Calculated properties

* LiNbO3-type ZnSnO3 [R3c]: Boltzmann equation in r2SCAN wave-like tunneling fraction of the lattice thermal conductivity at 300 K from the Boltzmann transport equation with r2SCAN 5.09 %, max/min LTC anisotropy at 300 K (DFT-r2SCAN + BTE) 1.14, κ_lat along the lowest-conductivity axis (T = 300 K, BTE, r²SCAN) 7.70 W/m·K, mean fractional phonon linewidth at T = 300 K from r²SCAN Boltzmann transport calculations 2.31 %, mean phonon thermal conductivity at 300 K calculated with the r2SCAN functional 8.06 W/m·K
* 3C-SiC, n-type carriers: r2SCAN with spin–orbit coupling thermopower S with 1e+18 carriers/cm³ at 600 K -532 uV/K, thermopower S with 1e+19 carriers/cm³ at 600 K -335 uV/K, thermopower S with 1e+20 carriers/cm³ at 600 K -153 uV/K, thermopower S with 1e+21 carriers/cm³ at 600 K -42 uV/K
* Ti₂N(110) (anti-rutile structure) covered by Mo(110): r2SCAN+rVV10 work of separation (WoS) 3.84 J/m2, W_ad (capped at 2γ_metal) 3.84 J/m2, wetting angle θ 82.1 degrees, interface distance d_int 1.73 Å
* monoclinic PtAu₂Zn₈ [No. 12]: r²SCAN imaginary part of the interband dielectric function at 3 eV 12, imaginary part of the interband dielectric function at 5 eV 4.6
* orthorhombic Cd₂HgS₂Se [No. 44]: r²SCAN effective mass of electrons 0.08 m0
* orthorhombic NaNpO₄ [No. 65]: r²SCAN avg. Bader vol. (Na) 8.1 Å3, avg. Bader vol. (Np) 14.1 Å3, avg. Bader vol. (O) 15.8 Å3
* tetragonal Sr₂Mn₂OTe₂F₂ [No. 139], -0.5% uniaxial deformation along [110]: r²SCAN largest atomic spin magnetic moment 4.141 μB, elastic strain energy 0.156 meV atom⁻¹, axial stress under uniaxial loading (tensile positive) -0.493 GPa
* TaAlGe [F222]: r²SCAN total DOS at the Fermi energy calculated with SOC 0.29 per eV per atom